{"compound": "BaCaZnP2", "space_group": "Cmc2_1", "system": "substitutional iron on the zinc site", "method": "HSE", "(1+/0) donor level above the valence band [eV]": 0.17, "(1+/0) donor level below the conduction band [eV]": 1.02}